Simulation summary

Hf2IrSi2 [C2/m]; DFT (r2SCAN); cell volume V: 327.7 Å³; number of formula units Z: 4
Tl2Cu2HfS4 [C2/m]; DFT (r2SCAN); cell volume: 378.4 Å³; number of atoms in the cell: 18
monoclinic strontium tin sulfide (Sr2SnS4) [P21/m, No. 11]; DFT (LDA); unit-cell volume (14 atoms): 353.8 Å³
tetragonal sodium zinc mercury arsenide (Na4ZnHg3As4) [I-42m, No. 121]; DFT (r2SCAN); unit cell volume: 552.1 Å³; number of atoms in the cell: 24; volume per atom: 23.01 Å³